trigonal Li$_4$CuCl$_5$ [P3m1] by r2SCAN => magnetic moment 0.00 μB per formula unit
monoclinic Cs$_6$SBr [C2/m] by optB86b-vdW => net magnetic moment 0.00 μB per formula unit
orthorhombic Cs$_3$YBiSb [Pbcm] by r2SCAN => total spin moment 0.00 μB/formula unit
HfRuSb [F-43m] by r2SCAN => net moment per formula unit 0.00 μB
Ni3GeV4O16 [P-1] by r2SCAN+U (remark: the magnetic order is undecided) => magnetic moment 4.00 μB/formula unit
tetragonal AgCuI$_2$ [I-42d] by r2SCAN+rVV10 => net magnetic moment 0.00 μB per formula unit
La3Eu2Pb3 [P63/mcm] by r2SCAN => total magnetic moment per formula unit 1.0 μB
hexagonal Ir$_3$Si$_2$ [P-6m2] by r2SCAN => total spin moment 0.00 μB/formula unit
monoclinic MnFeF$_5$ [C2/c] by r2SCAN+U => total magnetic moment 0.00 μB per formula unit
monoclinic Nb$_2$VTe$_4$ [C2/m] by r2SCAN => net magnetic moment per formula unit 0.00 μB
LiFeAlH6 [F-43m] by r2SCAN => total spin moment per formula unit 0.00 μB
hexagonal KCe$_2$Se$_3$ [P6$_3$/mmc] by r2SCAN+rVV10 => net moment 0.00 μB/formula unit
orthorhombic MnAu$_2$ [Cmcm] by r2SCAN => magnetic moment 0.00 μB per formula unit
CsCl3 [R-3m] by HSE06+D3 => magnetic moment per formula unit 0.00 μB
orthorhombic magnesium orthosilicate (Mg$_2$SiO$_4$) [Fddd] by r2SCAN => magnetic moment 0.00 μB/formula unit
L12 Ni3Fe [Pm-3m] by r2SCAN => net magnetic moment 5.26 μB/formula unit
triclinic Ca$_{23}$CeW$_7$PoO$_{48}$ [P-1] by r2SCAN => magnetic moment 0.00 μB per formula unit
CsGdCdSe3 [Cmcm] by BEEF-vdW (remark: in its own antiferromagnetic order) => net moment 0.00 μB/formula unit
alpha′-NaV$_2$O$_5$ by PBE+D3 (remark: in its own antiferromagnetic order) => magnetic moment 0.00 μB per formula unit
trigonal V$_2$PtS$_4$Se$_2$ [P3m1] by rVV10 (remark: another spin order may be lower) => magnetic moment per formula unit 2.14 μB
rhombohedral CrTaN$_2$ [R3m] by r2SCAN => magnetic moment 0.00 μB/formula unit
trigonal Eu$_2$H$_3$I [P-3m1] by mTASK => magnetic moment per formula unit 14.00 μB
Ni3AlO6 [P-3m1] by r2SCAN+U => total magnetic moment per formula unit 3.0 μB
tetragonal FeGeOS [P4/nmm] by PBEsol+SOC (remark: another spin order may be lower) => magnetic moment 3.6 μB/formula unit